SnGe8C7 [P3m1] by MS1 (remark: doubtful: it includes the strain energy of another functional's geometry) → ΔEf 0.8 eV atom⁻¹
GeTe (germanium telluride) [Cmcm] by LAK (remark: doubtful: it includes the strain energy of another functional's geometry) → ΔEf 0.0 eV atom⁻¹ [observed: GeTe (R3m): formation enthalpy = -33.5 kJ/mol]